First-principles data

compound  space group  theory  result
In₂Al₂PSb₃  P3m1, #156  r2SCANh  conventional cell volume (8 atoms) 236.5 Å³
Pt2PdTe6  P-31m  SevenNet-0 (machine-learned potential)  conventional cell volume 233.3 Å³; number of formula units Z 1; volume per atom 25.93 Å³
In₂Al₂N₃Sb  Cm, #8  BEEF-vdW  conventional cell volume 286.2 Å³; number of atoms in the cell 16; volume per atom 17.89 Å³
Cr₃TcB₈  Pm, #6  GGA-PBEsol  conventional cell volume 95.16 Å³; number of formula units Z 1; volume per atom 7.930 Å³
V₂Cu₅Ni  P-4m2, #115  GGA-PBEsol  conventional cell volume (8 atoms) 93.16 Å³
CaMgCu₂As₂  P-3m1, #164  r²SCAN  conventional cell volume 108.5 Å³; number of atoms in the cell 6
Sb₂S  Pmmn, #59  optB86b-vdW  conventional cell volume 189.1 Å³; number of atoms in the cell 6
Pt₂CuGa  Pmmm, #47  r2SCAN+SOC  conventional cell volume (4 atoms) 55.69 Å³; volume per atom 13.92 Å³
arsenopyrite-type OsAsS  -  r2SCAN+rVV10  conventional cell volume (12 atoms) 195.2 Å³
Nb₂IrCo₃  P6₃/mmc, #194  r2SCAN+rVV10  conventional cell volume (Z = 2) 157.8 Å³
SnGeSeTe  R3m, #160  MACE-MPA-0 (machine-learned potential)  conventional cell volume (hexagonal axes) 343.5 Å³; number of atoms in the cell 12
Mg5HgS2Se2Te2  P1  HSE  conventional cell volume (Z = 1) 332.5 Å³; volume per atom 27.71 Å³
YSO  Cmce, #64  r²SCAN  conventional cell volume 398.2 Å³; number of formula units Z 8; volume per atom 16.59 Å³
TmCoO3  Pnma  r2SCAN+U  conventional cell volume 198.8 Å³; number of formula units Z 4; volume per atom 9.940 Å³
CaTiBr₅  C2/c, #15  N12  conventional cell volume (28 atoms) 880.8 Å³
YPdPt₄Al₂  I4/mmm, #139  r²SCAN  conventional cell volume (Z = 2) 253.4 Å³
PbHfF6  Cmme  r²SCAN  conventional cell volume (Z = 4) 447.4 Å³
MgCdS2  R-3m  LAK  conventional cell volume (hexagonal axes) 234.5 Å³; number of formula units Z 3; volume per atom 19.54 Å³
YNi4Zn  Cmmm  r²SCAN  conventional cell volume (Z = 2) 164.5 Å³
Zr2Ni3AgAl2  P3m1  r²SCAN  conventional cell volume (8 atoms) 123.8 Å³
Li₂Cu₂O₃  C2/c, #15  r²SCAN  conventional cell volume 256.2 Å³; number of formula units Z 4; volume per atom 9.150 Å³
In₄Ga₂As₃Sb₃  P3m1, #156  PET-OMat-S (machine-learned potential)  conventional cell volume (Z = 1) 373.9 Å³
La₂CdSiO₆  P4/mmm, #123  MACE-MPA-0 (machine-learned potential)  conventional cell volume 128.4 Å³; number of formula units Z 1; volume per atom 12.84 Å³
cubic diamond (carbon)  -  SCAN  conventional cell volume (8 atoms) 44.81 Å³
chalcopyrite copper aluminum ditelluride  -  r²SCAN  conventional cell volume 438.1 Å³; number of atoms in the cell 16
CdHg₂SSe₂  Cmc2₁, #36  Stillinger-Weber (force field)  conventional cell volume 647.3 Å³; number of formula units Z 4; volume per atom 26.97 Å³
In₂B₅P₃As₄  R3m, #160  GGA-PBEsol  conventional cell volume (hexagonal axes, Z = 3) 658.8 Å³; volume per atom 15.69 Å³
γ-TiCu  P4/nmm, #129  GGA-PBEsol  conventional cell volume (4 atoms) 55.31 Å³
Sc₅NbGa₆  C2/m, #12  r²SCAN  conventional cell volume (24 atoms) 433.9 Å³
AlB2-type magnesium diboride  -  PET-OMat-S (machine-learned potential)  conventional cell volume 28.88 Å³; number of atoms in the cell 3; volume per atom 9.628 Å³
Rh₅Al  P4/mmm, #123  LAK  conventional cell volume (Z = 1) 86.07 Å³
PbSnO₃ (lead metastannate)  I4/mcm, #140  GGA-PBEsol  conventional cell volume (20 atoms) 270.0 Å³